Calculated properties

According to PET-OMat-S+D3(BJ) (machine-learned potential), rhombohedral HfZrNi2Sn2 in R3m has a cell volume (hexagonal axes, 18 atoms) of 333.1 Å³.

According to r²SCAN+rVV10, monoclinic CsZnSiTe3 in C2/m has a cell volume V (Z = 4) of 870.5 Å³ and a volume per atom of 36.27 Å³.

According to vdW-DF-cx, tetragonal Cs2AsCl5 in I4mm has a volume of the unit cell (Z = 2) of 535.0 Å³.

According to r²SCAN+rVV10+SOC, trigonal Ce2N2Se in P-3m1 has a volume of the conventional unit cell of 92.32 Å³ and a number of formula units Z of 1.

At the GFN1-xTB (tight binding) level, trigonal WMo3Se7Te in P3m1 shows a unit cell volume (12 atoms) of 235.1 Å³.

At the DFT-LDA level, TiInSi in Cmcm shows a unit cell volume (12 atoms) of 201.0 Å³ and a volume per atom of 16.75 Å³.

According to DFT (PBEsol), orthorhombic VAu2 in Cmcm has a unit cell volume (Z = 4) of 192.2 Å³.

At the DFT (PBE) level, trigonal Ba2CuS in P-3m1 shows a cell volume V of 279.4 Å³, a number of formula units Z of 2 and a volume per atom of 34.93 Å³.

According to DFT (r2SCAN), tetragonal Nb2CoCu in P4/mmm has a cell volume (Z = 1) of 59.41 Å³.

At the SevenNet-l3i5+D3(BJ) (machine-learned potential) level, orthorhombic CdZn2O3 in Imm2 shows a conventional cell volume (Z = 2) of 161.9 Å³.

At the DFT (r2SCAN) level, monoclinic NaLiScMnSe4 in P2/m shows a cell volume V (Z = 1) of 170.1 Å³.

At the DFT (r2SCAN) level, orthorhombic GePb3C3Sn in Pmm2 shows a unit cell volume (8 atoms) of 165.7 Å³ and a volume per atom of 20.72 Å³.

According to DFT (PBE), TiFeCoNi in P4mm has a cell volume V of 49.14 Å³, a number of atoms in the cell of 4 and a volume per atom of 12.28 Å³.

According to DFT (r2SCAN), BAsO4 in P2/c has a unit cell volume (36 atoms) of 378.0 Å³.

According to DFT (PBEsol), LaIr2Si2 in I4/mmm has a volume of the conventional unit cell of 172.4 Å³, a number of atoms in the cell of 10 and a volume per atom of 17.24 Å³.

According to DFT (r2SCAN), orthorhombic FeTe (iron monotelluride) in Amm2 has a volume of the conventional unit cell of 172.6 Å³, a number of formula units Z of 4 and a volume per atom of 21.58 Å³.

At the PBE+U level, orthorhombic LiMgVO4 in Cmcm shows a unit cell volume of 312.2 Å³ and a number of atoms in the cell of 28.

According to PET-OMat-S (machine-learned potential), rhombohedral RbWBr6 in R-3m has a unit cell volume (hexagonal axes) of 884.2 Å³ and a number of atoms in the cell of 24.

According to DFT (r2SCAN), HfTiSi in P4/nmm has a unit cell volume (6 atoms) of 102.6 Å³.

At the DFT (r2SCAN) level, tetragonal LaY2In3 in P4/mmm shows a unit cell volume (6 atoms) of 167.5 Å³.

According to DFT (r2SCAN), Nb5Ni3 in P4/mmm has a conventional cell volume (Z = 1) of 120.3 Å³ and a volume per atom of 15.03 Å³.

At the MACE-MPA-0 (machine-learned potential) level, BaPbRu2O6 in Imm2 shows a cell volume V of 263.0 Å³, a number of formula units Z of 2 and a volume per atom of 13.15 Å³.

At the DFT (PBEsol) level, tetragonal IrPt3Si2 in P-4m2 shows a unit cell volume of 90.00 Å³ and a number of formula units Z of 1.

At the DFT (PBEsol) level, hexagonal CrFe3 in P63/mmc shows a unit cell volume of 81.29 Å³ and a number of atoms in the cell of 8.